r2SCAN run on NiPuS3Sr (#63) finished: unit cell volume (24 atoms) = 517.0 Å³
PBE run on ordered PbZr0.5Ti0.5O3 (#99) finished: unit cell volume (10 atoms) = 143.5 Å³
r2SCAN+U run on FeO6Sr2Ti (#123) finished: unit cell volume (10 atoms) = 116.9 Å³
PBEsol run on WP2 (C2/m) finished: unit cell volume (Z = 4) = 173.5 Å³, volume per atom = 14.46 Å³
r2SCAN+U+rVV10 run on Br12NaV5 (#1) finished: unit cell volume = 470.9 Å³, number of atoms in the cell = 18
PBEsol run on HfNbO6Pb2 (#123) finished: unit cell volume = 135.2 Å³, number of atoms in the cell = 10, volume per atom = 13.52 Å³
PET-OMat-S (machine-learned potential) run on Rh (rhodium) (#63) finished: unit cell volume (4 atoms) = 56.52 Å³
r2SCAN run on Co4Ge6Ti (#121) finished: unit cell volume (22 atoms) = 315.7 Å³, volume per atom = 14.35 Å³
r2SCAN run on CuIn5S8 (#216) finished: unit cell volume (Z = 4) = 1235 Å³, volume per atom = 22.05 Å³
r2SCAN run on CoGePd2 (#139) finished: unit cell volume = 111.0 Å³, number of formula units Z = 2
PBEsol run on Cu2TeSe (P3m1) finished: unit cell volume = 257.3 Å³, number of formula units Z = 3, volume per atom = 21.45 Å³
PBEsol run on Co2P2Ti (#139) (remark: doubtful: it relaxed to a cell whose proportions differ from the given one's by over 8%) finished: unit cell volume = 117.4 Å³, number of atoms in the cell = 10
r2SCAN run on Ba2ClSb (#62) finished: unit cell volume = 649.3 Å³, number of formula units Z = 4, volume per atom = 40.58 Å³
HSE06 run on BaThO3 (barium thorate) (#74) finished: unit cell volume (Z = 4) = 364.0 Å³
r2SCAN+rVV10 run on Bi2SF4 (Cmcm) finished: unit cell volume = 442.4 Å³, number of atoms in the cell = 28
mBEEF run on BaO6SiTe (#188) finished: unit cell volume (Z = 2) = 251.5 Å³
PET-OMat-S (machine-learned potential) run on BiTiZn (#139) finished: unit cell volume = 252.9 Å³, number of atoms in the cell = 12, volume per atom = 21.07 Å³
PBE run on rock-salt zirconium nitride (#225) finished: unit cell volume = 97.58 Å³, number of formula units Z = 4
PET-OMAD-S (machine-learned potential) run on HgTe2Zn (#160) finished: unit cell volume (hexagonal axes) = 374.7 Å³, number of formula units Z = 3
PBEsol run on ordered Cd2PdGa0.5Al0.5 (#187) finished: unit cell volume (8 atoms) = 144.5 Å³
r2SCAN run on Ba4BrGeITe (#10) finished: unit cell volume = 343.2 Å³, number of atoms in the cell = 8
r2SCAN run on Ag2F6Re (#164) finished: unit cell volume (9 atoms) = 117.9 Å³
r2SCAN+U run on O48Ti21W2 (#16) finished: unit cell volume = 831.4 Å³, number of atoms in the cell = 71
r2SCAN+rVV10 run on Cd8Hg7OsS8Te8 (#1) finished: unit cell volume = 929.3 Å³, number of formula units Z = 1